| crystal | symmetry | theory | result |
|---|---|---|---|
| As1 Pd2 Te3 | P-3m1, trigonal | MACE-MPA-0 (machine-learned potential) | unit-cell volume (12 atoms) 289.9 Å³; volume per atom 24.16 Å³ |
| Mo3 V5 | P4/mmm, tetragonal | r2SCAN+rVV10 | conventional cell volume (Z = 1) 111.4 Å³ |
| Bi2 N1 | I41/amd, tetragonal | LDA | volume of the conventional unit cell (Z = 4) 249.7 Å³; volume per atom 20.81 Å³ |
| BiSbSeTe2 | R3m | PET-OMat-S+D3(BJ) (machine-learned potential) | unit cell volume (hexagonal axes, Z = 3) 459.1 Å³; volume per atom 30.61 Å³ |
| Fe11 Tb1 W1 | Imm2, orthorhombic | PBE | volume of the unit cell 337.5 Å³; number of formula units Z 2 |
| Au7 Ca3 Ga4 | C2/m, monoclinic | r2SCAN | unit cell volume (Z = 2) 556.9 Å³ |
| TaN | P63/mmc | PET-MAD-S 1.6 (machine-learned potential) | cell volume (Z = 2) 42.97 Å³ |
| Ag2 As1 I1 Pb1 | P3m1, trigonal | PBE+D3 | unit cell volume (5 atoms) 139.6 Å³ |
| Cu1 Gd1 Se3 Sr1 | Pnma, orthorhombic | PBE+U | volume of the conventional unit cell (Z = 4) 609.6 Å³ |
| Ag1 Pt5 | P4/mmm, tetragonal | r2SCAN | unit cell volume 93.48 Å³; number of atoms in the cell 6; volume per atom 15.58 Å³ |
| hexagonal close-packed Al | - | SevenNet-l3i5 (machine-learned potential) | conventional cell volume (2 atoms) 32.97 Å³ |
| CsLiAg4Bi2 | P3m1 | PBEsol | conventional cell volume (8 atoms) 219.1 Å³ |
| Cl6 K2 Na1 Rh1 | P-3m1, trigonal | HSEsol | unit cell volume (Z = 1) 273.0 Å³ |
| Ac1 Br1 F1 I1 | R3m, rhombohedral | r2SCAN+D3(BJ)+SOC | unit cell volume (hexagonal axes, Z = 3) 377.5 Å³; volume per atom 31.45 Å³ |
| Ga1 Na1 Se2 | I-42d, tetragonal | r2SCAN | unit-cell volume 422.6 Å³; number of formula units Z 4 |
| Co4 Fe3 Pt3 | P3m1, trigonal | r2SCAN | unit-cell volume (Z = 1) 128.7 Å³ |